DFT results

| Crystal | Symmetry | Functional | ΔHf [eV atom⁻¹] |
|---|---|---|---|
| Ag | Fm-3m | r²SCAN | 0.0 |